Crystal	Space group	Method	d<sub>min</sub>(Al–first shell) [Å]	Distance from aluminum to the furthest atom in its first coordination sphere [Å]
monoclinic YScAlInN<sub>4</sub>	No. 8	r2SCAN	1.933	2.149